First-principles data

Task: estimate the r2SCAN shifted to the HSE06 gap result for B3 AlP.
Answer: coefficient of direct absorption for 589 nm light 0.00 per μm and theoretical maximum power conversion efficiency of a 0.5 μm thick solar cell from direct absorption 0.0 %

Q: What does r2SCAN shifted to the HSE06 gap give for Ba2CaCrO6 [Fm-3m, no. 225]?
A: The coefficient of direct absorption for 589 nm light is 2.2 per μm and the theoretical maximum power conversion efficiency of a 0.5 μm thick solar cell from direct absorption is 21.9 %.